First-principles data

formula; space group; system; theory; remark; result
VNd7O4Se8; Pbam; -; r2SCAN shifted to the HSE06 gap; -; "refractive index na at 589 nm 2.57; refractive index nb at 589 nm 2.38; nc(589 nm) 2.53"
Mg2TeSe; P3m1; Mg vacancy, site 1a at 0 0 0; r2SCAN+rVV10 with HSE06 band edges; -; "number of unpaired electrons (q = -1) 1; number of unpaired electrons (q = -2) 0.00"
Na3Cs2I5; C2/m; -; r2SCAN+rVV10; -; cell volume per atom 42.1 Å³ per atom
Cd3HgO4; Pmn21; -; r2SCAN; -; "phonon free energy at 50 K 43 meV per atom; phonon free energy at 100 K 38 meV per atom; phonon free energy at 200 K 19 meV per atom; phonon free energy at 298 K -9 meV per atom; phonon free energy at 600 K -136 meV per atom; phonon free energy at 1000 K -363 meV per atom"
MnDy2BaO5; Pnma; -; r2SCAN+U; 4f levels left out; "E above hull 0.0 meV per atom; crystallographic density Dx 7.81 g/cm³; net moment of the non-4f electrons 0.00 μB per formula unit"
BaCaBiF7; P21/c; -; r2SCAN+rVV10; -; bulk modulus B 47 GPa
ZrOS(110)/WS2(0001) interface; -; -; r2SCAN+rVV10; -; "interfacial work of separation 0.27 J m⁻²; shortest distance across the interface 3.12 Å; potential step due to the interface dipole 0.36 eV"
Al2Ru3Si3; P-1; conduction-band electrons; HSE06 + spin-orbit coupling; -; "900 K Seebeck coefficient when doped to 1e+18 carriers per cubic centimeter 294 μV K⁻¹; 900 K Seebeck coefficient when doped to 1e+19 carriers per cubic centimeter -108 μV K⁻¹; 900 K Seebeck coefficient when doped to 1e+20 carriers per cubic centimeter -353 μV K⁻¹; 900 K Seebeck coefficient when doped to 1e+21 carriers per cubic centimeter -178 μV K⁻¹"
SmRb3P2S8; P21; -; r2SCAN+rVV10; -; "C11 31.6 GPa; C12 10.2 GPa; C13 22.1 GPa; C22 55.3 GPa; C23 8.1 GPa; C33 32.3 GPa"
ZnMn; P4/nmm; -; r2SCAN; -; ΔHf -0.06 eV atom⁻¹
Ta2Ir2InSb; I-42d; -; r2SCAN; -; "electron DOS effective mass 0.49 m_e; effective DOS Nc (T = 300 K) 8.6e+18 per cm³; energy distance from the lowest conduction band to the next 0.00 eV; effective mass of holes 0.51 m_e; mh* (DOS) 0.87 m_e; effective density of states in the valence band at 300 K 2e+19 per cm³"
bismuth nickelate; R3c; ion: O, by: vacancy, directions: 3; a learned potential (on structures that it relaxed and DFT didn't); -; O vacancy migration barrier for 3D diffusion (machine-learning potential) 0.71 eV